Computed values

r2SCAN shifted to the HSE06 gap run on CdP2 (I4122) finished: computed onset above band gap = 0.92 eV, onset of direct absorption at 10 per μm = 2.86 eV, direct absorption at 589 nm = 0.00 per μm, efficiency of an ideal solar cell 0.5 μm thick by direct absorption = 9.1 %
r2SCAN+rVV10 shifted to the HSE06 gap run on BaZrSe2S (P4/mmm) finished: computed onset above band gap = 0.48 eV, onset of direct absorption at 10 per μm = 1.75 eV, direct absorption at 589 nm = 19 per μm, efficiency of an ideal solar cell 0.5 μm thick by direct absorption = 17.5 %
r2SCAN shifted to the HSE06 gap run on MgMnSe2 (P4/mmm) finished: computed onset above band gap = 0.48 eV, onset of direct absorption at 10 per μm = 3.38 eV, direct absorption at 589 nm = 0.00 per μm, efficiency of an ideal solar cell 0.5 μm thick by direct absorption = 5.4 %
r2SCAN+rVV10 shifted to the HSE06 gap run on LiCuPaTe3 (Cmcm) finished: computed onset above band gap = 0.01 eV, onset of direct absorption at 10 per μm = 1.00 eV, efficiency of an ideal solar cell 0.5 μm thick by direct absorption = 29.7 %
r2SCAN shifted to the HSE06 gap run on BaZn2P2 (P-3m1) finished: computed onset above band gap = 0.78 eV, onset of direct absorption at 10 per μm = 2.23 eV, direct absorption at 589 nm = 2.2 per μm, efficiency of an ideal solar cell 0.5 μm thick by direct absorption = 14.3 %
r2SCAN+rVV10 shifted to the HSE06 gap run on La2MgTe4 (I-42d) finished: computed onset above band gap = 0.21 eV, onset of direct absorption at 10 per μm = 2.32 eV, direct absorption at 589 nm = 5.1 per μm, efficiency of an ideal solar cell 0.5 μm thick by direct absorption = 23.6 %
r2SCAN+rVV10 shifted to the HSE06 gap run on Rb3K2NpS6 (C2/m) finished: computed onset above band gap = 0.47 eV, onset of direct absorption at 10 per μm = 2.37 eV, direct absorption at 589 nm = 0.17 per μm, efficiency of an ideal solar cell 0.5 μm thick by direct absorption = 15.0 %
r2SCAN shifted to the HSE06 gap run on BiRuO4 (C2/c) finished: computed onset above band gap = 0.36 eV, onset of direct absorption at 10 per μm = 1.81 eV, direct absorption at 589 nm = 40 per μm, efficiency of an ideal solar cell 0.5 μm thick by direct absorption = 21.9 %
r2SCAN shifted to the HSE06 gap+SOC run on K8Bi2Se (Immm) finished: computed onset above band gap = 0.25 eV, onset of direct absorption at 10 per μm = 1.74 eV, direct absorption at 589 nm = 23 per μm, efficiency of an ideal solar cell 0.5 μm thick by direct absorption = 6.5 %
r2SCAN shifted to the HSE06 gap+SOC run on Pb2TeI2 (P-3m1) finished: computed onset above band gap = 0.08 eV, onset of direct absorption at 10 per μm = 2.04 eV, direct absorption at 589 nm = 15 per μm, efficiency of an ideal solar cell 0.5 μm thick by direct absorption = 30.3 %
r2SCAN shifted to the HSE06 gap run on La3NiFeS7 (P63) finished: computed onset above band gap = 0.01 eV, onset of direct absorption at 10 per μm = 2.74 eV, direct absorption at 589 nm = 0.00 per μm, efficiency of an ideal solar cell 0.5 μm thick by direct absorption = 12.7 %
r2SCAN shifted to the HSE06 gap run on Nd3InS6 (Pnnm) (remark: 4f levels left out) finished: computed onset above band gap = 0.57 eV, onset of direct absorption at 10 per μm = 3.30 eV, direct absorption at 589 nm = 0.41 per μm, efficiency of an ideal solar cell 0.5 μm thick by direct absorption = 14.3 %
r2SCAN+U shifted to the HSE06 gap run on CoMnCr2O6 (R3) finished: computed onset above band gap = 0.02 eV, onset of direct absorption at 10 per μm = 2.72 eV, direct absorption at 589 nm = 0.00 per μm, efficiency of an ideal solar cell 0.5 μm thick by direct absorption = 9.7 %
r2SCAN shifted to the HSE06 gap run on K4TlPu3O12 (Fmmm) finished: computed onset above band gap = 0.24 eV, onset of direct absorption at 10 per μm = 2.61 eV, direct absorption at 589 nm = 4.9 per μm, efficiency of an ideal solar cell 0.5 μm thick by direct absorption = 24.9 %
r2SCAN shifted to the HSE06 gap run on FeGeOSe (P212121) finished: computed onset above band gap = 0.06 eV, onset of direct absorption at 10 per μm = 2.20 eV, direct absorption at 589 nm = 6.1 per μm, efficiency of an ideal solar cell 0.5 μm thick by direct absorption = 26.0 %
r2SCAN shifted to the HSE06 gap+SOC run on RbScPo2 (R-3m) finished: computed onset above band gap = 0.59 eV, onset of direct absorption at 10 per μm = 1.66 eV, direct absorption at 589 nm = 23 per μm, efficiency of an ideal solar cell 0.5 μm thick by direct absorption = 10.4 %
r2SCAN+rVV10 shifted to the HSE06 gap run on Rb2UTe3 (C2/m) finished: computed onset above band gap = 0.04 eV, onset of direct absorption at 10 per μm = 2.79 eV, direct absorption at 589 nm = 6.7 per μm, efficiency of an ideal solar cell 0.5 μm thick by direct absorption = 18.2 %
r2SCAN+rVV10 shifted to the HSE06 gap run on KMnPuS3 (Cmcm) finished: computed onset above band gap = 0.01 eV, onset of direct absorption at 10 per μm = 3.35 eV, direct absorption at 589 nm = 0.00 per μm, efficiency of an ideal solar cell 0.5 μm thick by direct absorption = 9.2 %
r2SCAN+rVV10 shifted to the HSE06 gap run on K2Sc2PaSe6 (C2/m) finished: computed onset above band gap = 0.02 eV, onset of direct absorption at 10 per μm = 4.04 eV, direct absorption at 589 nm = 6.8 per μm, efficiency of an ideal solar cell 0.5 μm thick by direct absorption = 20.8 %
r2SCAN+rVV10 shifted to the HSE06 gap run on Ag2HfTe3 (C2/m) finished: computed onset above band gap = 0.24 eV, onset of direct absorption at 10 per μm = 1.71 eV, direct absorption at 589 nm = 19 per μm, efficiency of an ideal solar cell 0.5 μm thick by direct absorption = 26.0 %
r2SCAN+rVV10 shifted to the HSE06 gap run on Ca2ZnSbP (P21/m) finished: computed onset above band gap = 1.05 eV, onset of direct absorption at 10 per μm = 2.22 eV, direct absorption at 589 nm = 4.2 per μm, efficiency of an ideal solar cell 0.5 μm thick by direct absorption = 10.7 %
r2SCAN+rVV10 shifted to the HSE06 gap run on GaAlSeS (P3m1) finished: computed onset above band gap = 0.89 eV, onset of direct absorption at 10 per μm = 3.43 eV, direct absorption at 589 nm = 0.00 per μm, efficiency of an ideal solar cell 0.5 μm thick by direct absorption = 4.6 %
r2SCAN shifted to the HSE06 gap run on Rb2Cu2PuS4 (C2/m) finished: computed onset above band gap = 0.22 eV, onset of direct absorption at 10 per μm = 1.32 eV, efficiency of an ideal solar cell 0.5 μm thick by direct absorption = 26.5 %
r2SCAN+rVV10 shifted to the HSE06 gap run on Sr2EuAsCl3 (P4/mmm) finished: computed onset above band gap = 0.01 eV, onset of direct absorption at 10 per μm = 2.15 eV, direct absorption at 589 nm = 9.0 per μm, efficiency of an ideal solar cell 0.5 μm thick by direct absorption = 25.2 %